1. YCuOTe (#129): r2SCAN vibrational entropy S_vib at T = 50 K 20.4 J/(mol K), vibrational entropy S_vib at T = 100 K 53.6 J/(mol K), vibrational entropy S_vib at T = 200 K 103.2 J/(mol K), vibrational entropy S_vib at T = 298 K 138.0 J/(mol K), vibrational entropy S_vib at T = 600 K 204.0 J/(mol K), vibrational entropy S_vib at T = 1000 K 254.0 J/(mol K)
2. potassium hexacyanoplatinate(IV) (K2Pt(CN)6) (#162): r2SCAN vibrational entropy S_vib at T = 50 K 60 J/(mol K), vibrational entropy S_vib at T = 100 K 142 J/(mol K), vibrational entropy S_vib at T = 200 K 278 J/(mol K), vibrational entropy S_vib at T = 298 K 380 J/(mol K), vibrational entropy S_vib at T = 600 K 588 J/(mol K), vibrational entropy S_vib at T = 1000 K 756 J/(mol K)
3. C₉H₆N₁₂S₄Zn₄ (#160): r2SCAN+rVV10 vibrational entropy S_vib at T = 50 K 70 J/(mol K), vibrational entropy S_vib at T = 100 K 196 J/(mol K), vibrational entropy S_vib at T = 200 K 410 J/(mol K), vibrational entropy S_vib at T = 298 K 578 J/(mol K), vibrational entropy S_vib at T = 600 K 966 J/(mol K), vibrational entropy S_vib at T = 1000 K 1326 J/(mol K)
4. rubidium disulfide (Rb2S2) (#71): r2SCAN+rVV10 vibrational entropy S_vib at T = 50 K 32.4 J/(mol K), vibrational entropy S_vib at T = 100 K 77.2 J/(mol K), vibrational entropy S_vib at T = 200 K 135.6 J/(mol K), vibrational entropy S_vib at T = 298 K 172.8 J/(mol K), vibrational entropy S_vib at T = 600 K 240.4 J/(mol K), vibrational entropy S_vib at T = 1000 K 291.2 J/(mol K)
5. Sr6ZrO8 (Fm-3m): r2SCAN vibrational entropy S_vib at T = 50 K 27 J/(mol K), vibrational entropy S_vib at T = 100 K 100 J/(mol K), vibrational entropy S_vib at T = 200 K 253 J/(mol K), vibrational entropy S_vib at T = 298 K 375 J/(mol K), vibrational entropy S_vib at T = 600 K 616 J/(mol K), vibrational entropy S_vib at T = 1000 K 802 J/(mol K)
6. NaLi3(NH2)4 (I-4): r2SCAN vibrational entropy S_vib at T = 50 K 14 J/(mol K), vibrational entropy S_vib at T = 100 K 51 J/(mol K), vibrational entropy S_vib at T = 200 K 141 J/(mol K), vibrational entropy S_vib at T = 298 K 222 J/(mol K), vibrational entropy S_vib at T = 600 K 406 J/(mol K), vibrational entropy S_vib at T = 1000 K 563 J/(mol K)
7. gadolinium pyrosilicate (Gd2Si2O7) (#12): r2SCAN vibrational entropy S_vib at T = 50 K 16 J/(mol K), vibrational entropy S_vib at T = 100 K 55 J/(mol K), vibrational entropy S_vib at T = 200 K 134 J/(mol K), vibrational entropy S_vib at T = 298 K 202 J/(mol K), vibrational entropy S_vib at T = 600 K 356 J/(mol K), vibrational entropy S_vib at T = 1000 K 486 J/(mol K)
8. Ca3ZnGe5O14 (P321): r2SCAN vibrational entropy S_vib at T = 50 K 32 J/(mol K), vibrational entropy S_vib at T = 100 K 120 J/(mol K), vibrational entropy S_vib at T = 200 K 304 J/(mol K), vibrational entropy S_vib at T = 298 K 458 J/(mol K), vibrational entropy S_vib at T = 600 K 796 J/(mol K), vibrational entropy S_vib at T = 1000 K 1072 J/(mol K)